Calculated properties

r2SCAN meta-GGA gives intermetallic Y<sub>2</sub>PdAu<sub>3</sub>Al<sub>4</sub> [P-4m2, #115] a states at Fermi level with spin-orbit coupling of 0.43 per eV per atom.
r2SCAN meta-GGA predicts that CaIr2Si [I41/amd] has a states at Fermi level with spin-orbit coupling of 0.36 per eV per atom and a cohesive energy with spin-orbit coupling of 5.69 eV/atom.
r²SCAN+rVV10 gives SnMoO2 [C2/m] a states at Fermi level with spin-orbit coupling of 0.15 per eV per atom.
r2SCAN meta-GGA predicts that Bi<sub>3</sub>O<sub>5</sub> (bismuth oxide) [C2/m, #12] has a states at Fermi level with spin-orbit coupling of 0.10 per eV per atom.
r2SCAN meta-GGA predicts that HoPtSi (holmium platinum silicide) [Pnma, #62] has a states at Fermi level with spin-orbit coupling of 0.41 per eV per atom.
r2SCAN meta-GGA predicts that Sr<sub>3</sub>AuAl<sub>3</sub>Si<sub>2</sub> (strontium gold aluminum silicide) [P-62m, #189] has a states at Fermi level with spin-orbit coupling of 0.14 per eV per atom.
r2SCAN meta-GGA gives intermetallic Sr<sub>3</sub>Au<sub>3</sub>In<sub>8</sub> [Immm, #71] a states at Fermi level with spin-orbit coupling of 0.36 per eV per atom.
r2SCAN meta-GGA predicts that cubic CaK$_2$AtO$_6$ [Fm$\bar{3}$m] has a states at Fermi level with spin-orbit coupling of 0.54 per eV per atom.
r2SCAN meta-GGA predicts that intermetallic Ti<sub>4</sub>Mo<sub>3</sub>Pt [Pmmm, #47] has a states at Fermi level with spin-orbit coupling of 1.00 per eV per atom.
r²SCAN+rVV10 predicts that Ag<sub>3</sub>PbCl<sub>8</sub> (silver lead chloride) [Cm, #8] has a states at Fermi level with spin-orbit coupling of 0.38 per eV per atom.
r2SCAN meta-GGA predicts that intermetallic Mg<sub>3</sub>NiRu<sub>2</sub>Sn<sub>3</sub> [P-62m, #189] has a states at Fermi level with spin-orbit coupling of 0.44 per eV per atom.
r2SCAN meta-GGA gives YPd6Sb4 [P-6m2] a states at Fermi level with spin-orbit coupling of 0.36 per eV per atom.
r2SCAN meta-GGA predicts that intermetallic La<sub>4</sub>Ir<sub>3</sub>Ga [Pmm2, #25] has a states at Fermi level with spin-orbit coupling of 0.53 per eV per atom.
r2SCAN meta-GGA gives Hf<sub>5</sub>In<sub>3</sub>P (hafnium indium phosphide) [P6<sub>3</sub>/mcm, #193] a states at Fermi level with spin-orbit coupling of 0.52 per eV per atom.
r2SCAN meta-GGA gives Hf2Mo3Cr [R-3m] a states at Fermi level with spin-orbit coupling of 0.57 per eV per atom.
r²SCAN+rVV10 gives monoclinic SnK$_2$RbSb$_3$ [Cm] a states at Fermi level with spin-orbit coupling of 0.016 per eV per atom.
r2SCAN meta-GGA predicts that intermetallic MgHfRhZn [F-43m, #216] has a states at Fermi level with spin-orbit coupling of 0.54 per eV per atom and a cohesive energy with spin-orbit coupling of 4.10 eV/atom.
r2SCAN meta-GGA gives La<sub>2</sub>Rh<sub>4</sub>PdSb<sub>3</sub> (lanthanum rhodium palladium antimonide) [P-4m2, #115] a states at Fermi level with spin-orbit coupling of 0.55 per eV per atom.
r2SCAN meta-GGA predicts that Y2PtSi2 [C2/m] has a states at Fermi level with spin-orbit coupling of 0.50 per eV per atom and a cohesive energy with spin-orbit coupling of 5.64 eV/atom.
r2SCAN meta-GGA gives Ba<sub>2</sub>AgAu<sub>4</sub>Si<sub>3</sub> (barium silver gold silicide) [P-4m2, #115] a states at Fermi level with spin-orbit coupling of 0.38 per eV per atom.
r²SCAN+rVV10 gives Cu<sub>2</sub>ZnMnTe<sub>4</sub> (copper zinc manganese telluride) [I-42m, #121] a states at Fermi level with spin-orbit coupling of 0.48 per eV per atom.
r2SCAN meta-GGA gives W2RuPt [P4/mmm] a states at Fermi level with spin-orbit coupling of 0.50 per eV per atom and a cohesive energy with spin-orbit coupling of 6.76 eV/atom.
r2SCAN meta-GGA gives Sc<sub>3</sub>Mg<sub>3</sub>PtSi<sub>2</sub> (scandium magnesium platinum silicide) [P-62m, #189] a states at Fermi level with spin-orbit coupling of 0.26 per eV per atom and a cohesive energy with spin-orbit coupling of 4.26 eV/atom.
r2SCAN meta-GGA gives intermetallic La<sub>8</sub>PtIn<sub>2</sub> [C2/m, #12] a states at Fermi level with spin-orbit coupling of 0.84 per eV per atom.
r2SCAN meta-GGA gives ordered Hf<sub>0.5</sub>Zr<sub>1.5</sub>Ga [Fmm2, #42] a states at Fermi level with spin-orbit coupling of 0.84 per eV per atom.
r2SCAN meta-GGA gives intermetallic YHfRh<sub>2</sub> [P4/mmm, #123] a states at Fermi level with spin-orbit coupling of 0.64 per eV per atom and a cohesive energy with spin-orbit coupling of 5.99 eV/atom.
r2SCAN meta-GGA predicts that ScTe (scandium telluride) [P6<sub>3</sub>/mmc, #194] has a states at Fermi level with spin-orbit coupling of 0.58 per eV per atom.
r2SCAN meta-GGA gives intermetallic SrAg<sub>3</sub>Au [I4mm, #107] a states at Fermi level with spin-orbit coupling of 0.40 per eV per atom.
r2SCAN meta-GGA gives intermetallic Hf<sub>2</sub>ZrAg [P4/mmm, #123] a states at Fermi level with spin-orbit coupling of 0.72 per eV per atom.
r2SCAN meta-GGA predicts that ScPt4ZnGa2 [P4/mmm] has a states at Fermi level with spin-orbit coupling of 0.26 per eV per atom.
r2SCAN meta-GGA gives La<sub>2</sub>Ni<sub>3</sub>AuAs<sub>4</sub> (lanthanum nickel gold arsenide) [P-4m2, #115] a states at Fermi level with spin-orbit coupling of 0.40 per eV per atom.
r2SCAN meta-GGA predicts that PtAlCrO<sub>6</sub> (platinum aluminum chromium oxide) [P4<sub>2</sub>nm, #102] has a states at Fermi level with spin-orbit coupling of 0.10 per eV per atom and a cohesive energy with spin-orbit coupling of 5.11 eV/atom.